DFT results

Calculations on Hf2Mn3Ge in R-3m with r2SCAN yield a reflectance (450 nm) of 49 %, a reflectance (550 nm) of 52 %, a reflectance (633 nm) of 56 % and a reflectance (650 nm) of 57 %.
Calculations on NbTiHf2O in P4/mmm with r2SCAN yield a reflectance (450 nm) of 50 %, a reflectance (550 nm) of 55 %, a reflectance (633 nm) of 59 % and a reflectance (650 nm) of 60 %.
Calculations on IrNi9Ge2 in P4/mmm with r2SCAN yield a reflectance (450 nm) of 60 %, a reflectance (550 nm) of 66 %, a reflectance (633 nm) of 68 % and a reflectance (650 nm) of 69 %.
Calculations on Ti3CoPt2 in P4/mmm with r2SCAN yield a reflectance (450 nm) of 47 %, a reflectance (550 nm) of 51 %, a reflectance (633 nm) of 57 % and a reflectance (650 nm) of 58 %.
Calculations on NiCuZn in C2/c with r2SCAN yield a reflectance (450 nm) of 57 %, a reflectance (550 nm) of 59 %, a reflectance (633 nm) of 63 % and a reflectance (650 nm) of 64 %.
Calculations on Al3Cu2NiHf2Sc in Amm2 with r2SCAN yield a reflectance (450 nm) of 52 %, a reflectance (550 nm) of 51 %, a reflectance (633 nm) of 53 % and a reflectance (650 nm) of 53 %.
With r2SCAN, we obtain for In in Im-3m a reflectance (450 nm) of 92 %, a reflectance (550 nm) of 93 %, a reflectance (633 nm) of 93 % and a reflectance (650 nm) of 93 %.
With r2SCAN, we obtain for Ni6CaB4 in P-3m1 a reflectance (450 nm) of 40 %, a reflectance (550 nm) of 48 %, a reflectance (633 nm) of 48 % and a reflectance (650 nm) of 48 %.
Calculations on Sc4ZnIn3 in P4/mmm with r2SCAN yield a reflectance (450 nm) of 52 %, a reflectance (550 nm) of 51 %, a reflectance (633 nm) of 54 % and a reflectance (650 nm) of 54 %.
Calculations on Sn2Cu9Ca in P4/mbm with r2SCAN yield a reflectance (450 nm) of 61 %, a reflectance (550 nm) of 66 %, a reflectance (633 nm) of 65 % and a reflectance (650 nm) of 64 %.
Calculations on NiZr2Y in P4mm with r2SCAN yield a reflectance (450 nm) of 57 %, a reflectance (550 nm) of 56 %, a reflectance (633 nm) of 60 % and a reflectance (650 nm) of 59 %.
With r2SCAN, we obtain for antiperovskite Co3SnC in Pm-3m a reflectance (450 nm) of 38 %, a reflectance (550 nm) of 46 %, a reflectance (633 nm) of 38 % and a reflectance (650 nm) of 39 %.
Calculations on Ga2ZnTa in I-4m2 with r2SCAN yield a reflectance (450 nm) of 46 %, a reflectance (550 nm) of 42 %, a reflectance (633 nm) of 46 % and a reflectance (650 nm) of 46 %.
With r2SCAN, we obtain for PdRh5Ta6 in Immm a reflectance (450 nm) of 56 %, a reflectance (550 nm) of 60 %, a reflectance (633 nm) of 57 % and a reflectance (650 nm) of 56 %.
With r2SCAN, we obtain for PtCa3Ge3 in C2/m a reflectance (450 nm) of 44 %, a reflectance (550 nm) of 40 %, a reflectance (633 nm) of 38 % and a reflectance (650 nm) of 37 %.
Calculations on gamma-TiH in P42/mmc with r2SCAN yield a reflectance (450 nm) of 53 %, a reflectance (550 nm) of 47 %, a reflectance (633 nm) of 49 % and a reflectance (650 nm) of 50 %.